We ran r2SCAN+D3(BJ)-ATM on Sr3VAsO8 (R3m) and found that its unit cell volume (hexagonal axes) is 540.1 Å³ and its number of formula units Z is 3. We ran DFT (PBEsol) on Li2Nb2O3Te3 (R3) and found that its unit cell volume (hexagonal axes) is 545.4 Å³ and its number of formula units Z is 3. When WMoTe4 (P-6m2) is calculated with DFT-LDA, the unit cell volume (6 atoms) is 142.6 Å³. We ran DFT (PBE) on KInO2 (R-3m) and found that its unit cell volume (hexagonal axes) is 180.7 Å³, its number of formula units Z is 3 and its volume per atom is 15.06 Å³.